First-principles data

At the DFT (PBE) level, ScGa2AlN4 [P-42m] shows a unit cell volume (8 atoms) of 97.48 Å³.
At the HSE06 hybrid DFT level, Mg3Be2Se4Te [Imm2] shows a unit cell volume of 465.7 Å³ and a number of atoms in the cell of 20.
According to DFT (PBE), orthorhombic ordered Cs₀.₅Li₀.₅TaO₃ [Pmm2] has a unit cell volume of 193.6 Å³ and a number of atoms in the cell of 10.
According to DFT (PBEsol), monoclinic Cd₂OS [Cm] has a unit cell volume (Z = 4) of 317.7 Å³.